{"formula": "CsAgUTe3", "sg": "Cmcm", "xc": "r2SCAN+rVV10", "sizes of spin moments (with spin-orbit coupling, U) [μB]": 2.05}
{"formula": "silver bismuth tungstate", "sg": "P-1", "xc": "PBEsol", "transverse speed of sound in a polycrystal [km/s]": 2.176, "elastic Debye temperature [K]": 303.8}
{"formula": "Zn(OH)F", "sg": "Pnma", "case": "at 300 K", "xc": "r2SCAN", "lattice thermal conductivity within one 100 nm grain (a) [W/(m K)]": 2.9, "lattice thermal conductivity within one 100 nm grain (b) [W/(m K)]": 4.5, "lattice thermal conductivity within one 100 nm grain (c) [W/(m K)]": 2.2}
{"formula": "amorphous B75Si25 at 2.494 g/cm³", "xc": "r2SCAN+rVV10", "remark": "a learned potential made the glass; this method failed its lab check; its conductivities tend to be low", "Allen-Feldman thermal conductivity (100 K) [W/(m K)]": 0.433, "Allen-Feldman thermal conductivity (150 K) [W/(m K)]": 0.672, "Allen-Feldman thermal conductivity (200 K) [W/(m K)]": 0.839, "Allen-Feldman thermal conductivity (250 K) [W/(m K)]": 0.952, "Allen-Feldman thermal conductivity (400 K) [W/(m K)]": 1.12, "Allen-Feldman thermal conductivity (500 K) [W/(m K)]": 1.18}
{"formula": "Cs2HgMoCl6", "sg": "R-3m", "xc": "r2SCAN+U+rVV10", "energy above hull [meV/atom]": 105, "density [g/cm³]": 4.18, "formation energy with spin-orbit coupling [eV/atom]": -1.528}
{"formula": "Ta3IrAl2", "sg": "P6/mmm", "case": "(11-21) surface plane", "xc": "r2SCAN", "surface energy [J/m2]": 2.42}
{"formula": "CaYAgSn", "sg": "F-43m", "xc": "r2SCAN", "unscreened plasma energy of free electrons [eV]": 3.60, "lowest plasmon [eV]": 11.47, "sunlight absorbed by an opaque piece [%]": 48, "daylight through a 10 nm film [%]": 30, "mean interband ε2 from 800 to 2500 nm": 19}
{"formula": "RhTe6I3", "sg": "R-3c", "case": "H at an interstitial site (H(i)), in the growth environment that most promotes this defect", "xc": "r2SCAN+rVV10 with HSE06 band edges", "formation energy with Fermi level in mid gap [eV]": 1.53}
{"formula": "Tl2ErInI6", "sg": "R3", "xc": "r2SCAN+rVV10", "electron mass (in the ab plane) [m_e]": 2.1, "electron mass (along c) [m_e]": 1.1}
{"formula": "TaV2MoO6", "sg": "R3", "xc": "r2SCAN+U and HSE06", "largest shear thickness coupling k2 [%]": 2.7, "largest clamped film e31f [C/m²]": 0.75, "largest harvesting figure [GPa]": 4.2}
{"formula": "3R-copper scandium oxide", "xc": "r2SCAN", "rms displacement at 298 K (Cu, c) [Å]": 0.066, "rms displacement at 298 K (Cu, perpendicular to c) [Å]": 0.140, "rms displacement at 298 K (Sc, c) [Å]": 0.094, "rms displacement at 298 K (Sc, perpendicular to c) [Å]": 0.064, "rms displacement at 298 K (O, c) [Å]": 0.070, "rms displacement at 298 K (O, perpendicular to c) [Å]": 0.080}
{"formula": "double perovskite Ba2MgMoO6", "xc": "PBEsol", "static permittivity": 24.4}
{"formula": "LiInMo3O8", "sg": "P3m1", "case": "Li-on-In antisite (Li(In)), in the growth environment that most promotes this defect", "xc": "r2SCAN with HSE06 band edges", "remark": "further charges may be stable", "formation energy with Fermi level in mid gap [eV]": 1.69}
{"formula": "orthorhombic perovskite sodium magnesium hydride", "case": "CB electrons", "xc": "r2SCAN with spin–orbit coupling", "Seebeck coefficient at 900 K (doping 1e+18 per cm³) [μV/K]": -662, "Seebeck coefficient at 900 K (doping 1e+19 per cm³) [μV/K]": -466, "Seebeck coefficient at 900 K (doping 1e+20 per cm³) [μV/K]": -281, "Seebeck coefficient at 900 K (doping 1e+21 per cm³) [μV/K]": -150}
{"formula": "Ta3Cr5", "sg": "Cmmm", "xc": "revTPSS", "density of states within about 0.2 eV of the Fermi level [states/eV per atom]": 0.717}
{"formula": "BaSrLa2I10", "sg": "C2", "xc": "r2SCAN", "mean distance from Ba to its 10 nearest neighbours [Å]": 3.779, "mean distance from Sr to its 10 nearest neighbours [Å]": 3.740}